Computed values

Q: What does PET-OMAD-S (machine-learned potential) give for Sn3Ge3Se2S2Te2 [Cm]?
A: The cell volume V is 595.7 Å³ and the number of atoms in the cell is 24.

Q: What does GGA-PBEsol give for orthorhombic SnC [Pnnm, no. 58]?
A: The cell volume V is 129.1 Å³, the number of formula units Z is 4 and the volume per atom is 16.13 Å³.

Q: What does MACE-MPA-0 (machine-learned potential) give for trigonal LaRhBiO6 [P312, no. 149]?
A: The cell volume V is 133.2 Å³ and the number of formula units Z is 1.

Q: What does r²SCAN give for VRhB3 [Cmcm]?
A: The cell volume V is 172.0 Å³, the number of formula units Z is 4 and the volume per atom is 8.600 Å³.

Task: estimate the r2SCAN+rVV10 result for monoclinic C5H8CuO5 [P21/c, no. 14].
Answer: cell volume V (76 atoms) 649.8 Å³

Q: What does r²SCAN give for rhombohedral NiGeO3 [R-3, no. 148]?
A: The cell volume V (hexagonal axes, 30 atoms) is 288.4 Å³ and the volume per atom is 9.612 Å³.

Task: estimate the GGA-PBEsol result for cubic LiPdAgIn [F-43m, no. 216].
Answer: cell volume V (Z = 4) 258.4 Å³ and volume per atom 16.15 Å³

Q: What does PBE+D3(BJ) give for GaTeCl [Pnnm]?
A: The cell volume V (Z = 4) is 339.1 Å³ and the volume per atom is 28.26 Å³.